SrCu2Ge2 (space group P4/nmm) / DFT (r2SCAN) / unit cell volume 184.1 Å³ / number of formula units Z 2 / volume per atom 18.41 Å³
Sc6CuTeSe (space group P-62m) / r2SCAN+SOC / unit cell volume (18 atoms) 376.3 Å³
VTaN2 (space group Imm2) / DFT (PBEsol) / unit cell volume 76.63 Å³ / number of atoms in the cell 8
Ni5Ag (space group P4/mmm) / DFT (r2SCAN) / unit cell volume 69.99 Å³ / number of formula units Z 1